DFT results

At the r2SCAN+rVV10 level, LiHfNSe [Pmmn] shows a net moment per formula unit of 0.00 μB.

According to r2SCAN, MoZn3 [I4/mmm] has a net moment per formula unit of 0.00 μB.

At the r2SCAN level, MgBe2S3 [Cc] shows a net moment per formula unit of 0.00 μB.

According to HSE06, Li3Nb7O19 [P63] has a net moment per formula unit of 0.00 μB.

At the r2SCAN+U level, Ga<sub>4</sub>VO<sub>8</sub> [C2/m, monoclinic] (remark: the magnetic order is undecided) shows a net moment per formula unit of 1.00 μB.

According to r2SCAN+U, BaCo(SO<sub>4</sub>)<sub>2</sub> [P4/ncc, tetragonal] (remark: the magnetic order is undecided) has a net moment per formula unit of 0.00 μB.

According to r2SCAN+U, Cs<sub>2</sub>AgPuBr<sub>6</sub> [C2/m, monoclinic] has a net moment per formula unit of 5.0 μB.

At the r2SCAN level, Co<sub>2</sub>Ga<sub>3</sub> [P-3m1, trigonal] (remark: the magnetic order is undecided) shows a net moment per formula unit of 1.31 μB.